Calculated properties

vdW-DF run on CuC4N2H4Cl2 (C2/m, #12) finished: volume of the unit cell (26 atoms) = 330.8 Å³, volume per atom = 12.72 Å³
r2SCAN+rVV10 run on LiGaBr3 (P21/m, #11) finished: volume of the conventional unit cell (Z = 4) = 529.0 Å³
PBEsol run on Ir5CuAl4 (P4/mmm) finished: cell volume V (Z = 1) = 132.2 Å³, volume per atom = 13.22 Å³
LAK run on HfPd4Al3 (R-3m, #166) finished: unit cell volume (hexagonal axes, Z = 3) = 382.0 Å³
PET-OMat-S (machine-learned potential) run on Mn6AgZnC2 (P4/mmm, #123) finished: cell volume (10 atoms) = 117.3 Å³
PBEsol run on LiHg2Al2 (P4/nmm, #129) finished: conventional cell volume (Z = 2) = 210.5 Å³
PBE run on sulvanite Cu3NbSe4 (P-43m) finished: volume of the conventional unit cell (8 atoms) = 190.4 Å³
r2SCAN run on SnSiGe2 (P-4m2, #115) finished: cell volume = 99.31 Å³, number of atoms in the cell = 4
PBE run on CaFe2Os2B4 (P-4, #81) finished: unit cell volume (Z = 2) = 209.7 Å³, volume per atom = 11.65 Å³
r2SCAN run on C15 ZrV2 (Fd-3m, #227) finished: unit-cell volume (24 atoms) = 394.8 Å³, volume per atom = 16.45 Å³
MACE-MPA-0 (machine-learned potential) run on YLaSi2O7 (C2, #5) finished: conventional cell volume = 310.1 Å³, number of formula units Z = 2
r2SCAN+D3(BJ) run on C8H6N2O2Se4 (P-1, #2) finished: unit cell volume (22 atoms) = 287.3 Å³